## tetragonal SrMgCdSi2 [P42/mmc]
r2SCAN results
volume of the conventional unit cell (10 atoms): 224.0 Å³

## NaSrSnSe [F-43m]
r2SCAN results
unit cell volume: 2017 Å³
number of atoms in the cell: 64

## InGaO3 II
r2SCAN results
cell volume: 115.4 Å³
number of atoms in the cell: 10

## triclinic Hf4Zr3N [P1]
r2SCAN results
volume of the conventional unit cell (72 atoms): 1456 Å³

## cubic Cs2LiInCl6 [Fm-3m]
r2SCAN results
cell volume V: 1101 Å³
number of atoms in the cell: 40

## tetragonal GeZnTe2 [I4/mcm]
PET-OMAD-S (machine-learned potential) results
cell volume (Z = 4): 387.1 Å³
volume per atom: 24.20 Å³

## triclinic SnSi3S4Te4 [P1]
HSE06+D3(BJ) results
cell volume: 335.8 Å³
number of formula units Z: 1

## triclinic Cs2Ag2ZrSe4 [P1]
PBEsol results
unit cell volume: 573.9 Å³
number of atoms in the cell: 18

## monoclinic GeMoO5 [C2/c]
r2SCAN+U results
unit cell volume: 380.5 Å³
number of formula units Z: 4
volume per atom: 13.59 Å³

## monoclinic SrAg3Al3 [P21/m]
r2SCAN results
conventional cell volume (14 atoms): 287.7 Å³

## rhombohedral NaBrF2 [R-3m]
rSCAN results
volume of the conventional unit cell (hexagonal axes, Z = 3): 216.2 Å³
volume per atom: 18.01 Å³

## monoclinic Sr2SO5 [C2]
PBEsol results
volume of the conventional unit cell: 243.1 Å³
number of atoms in the cell: 16

## H2P2ZrO6 [P-3m1]
HSE06+D3 results
unit cell volume (Z = 1): 141.6 Å³
volume per atom: 12.87 Å³

## tetragonal BaPt2As [I41/amd]
r2SCAN+rVV10 results
volume of the unit cell (Z = 4): 438.4 Å³

## tetragonal HfTiCo4Si2 [P4/mmm]
r2SCAN results
unit-cell volume (8 atoms): 98.56 Å³
volume per atom: 12.32 Å³

## CsRbTi4C2P2 [I4mm]
PBEsol results
volume of the unit cell (20 atoms): 464.6 Å³

## monoclinic Pb2NiTeO6 [C2/m]
HSE06 results
volume of the unit cell (Z = 2): 253.8 Å³

## monoclinic WTi3Si2Ge2 [Pm]
MACE-MPA-0 (machine-learned potential) results
remark: doubtful: it relaxed to a cell whose proportions differ from the given one's by over 8%
volume of the conventional unit cell (Z = 1): 125.0 Å³

## monoclinic Fe4Ru2O11 [Cc]
r2SCAN+U results
unit cell volume (Z = 4): 701.8 Å³

## Sn6O [P-31m]
SevenNet-0 (machine-learned potential) results
unit cell volume (7 atoms): 163.5 Å³
volume per atom: 23.36 Å³

## NiCuSn2 [Pnnm]
RPBE results
conventional cell volume (8 atoms): 150.4 Å³

## monoclinic MgNiAl5 [P2/m]
r2SCAN results
unit-cell volume (Z = 2): 225.7 Å³

## LaCuAlSi2 [I4mm]
HSE06 results
cell volume V: 184.3 Å³
number of atoms in the cell: 10

## trigonal KPbMn2Br8 [P-3]
r2SCAN+U+rVV10 results
cell volume: 393.5 Å³
number of atoms in the cell: 12